DFT results

- KNaRuF₆ (potassium sodium ruthenium fluoride) (space group #163): r2SCAN electron density of states mass 15 m_e, effective density of conduction states at 300 K 1.4e+21 per cm³, distance to the next conduction band of its spin 0.00 eV, distance to the conduction bottom of the other spin 1.91 eV, hole density of states mass 16 m_e, effective density of valence states at 300 K 1.5e+21 per cm³
- PuS2O9 (space group P-1): r2SCAN electron density of states mass 26 m_e, effective density of conduction states at 300 K 3.4e+21 per cm³, distance to the next conduction band of its spin 0.08 eV, hole mass 32 m_e, hole density of states mass 15 m_e, effective density of valence states at 300 K 1.4e+21 per cm³